Sn3Ge3Si in Cm, neutral Si vacancy (next to 1 Ge, 1 Si and 2 Sn), 42-atom cell by DFT (r2SCAN) (remark: doubtful: a label or description may not fit the structure that was computed) → average outward displacement of the defect's nearest neighbors -0.581 Å
Zn3Al3SbAs2Se3 in Cm by hybrid DFT (HSE06) → V/N 24.1 Å³ per atom